cubic Cu₃TaSe₄(100) with a hexagonal WN(101̄2) overlayer / r2SCAN+rVV10 / shortest nearest-neighbour distance across the interface 2.45 Å
tetragonal SnO₂(100) with a trigonal Si₃N₄(101̄0) overlayer / r2SCAN+rVV10 / shortest nearest-neighbour distance across the interface 1.63 Å / interface dipole potential 2.18 eV